Calculated properties

Ti6IrSb in Pm-3 / PBEsol / unit cell volume: 128.6 Å³ / number of formula units Z: 1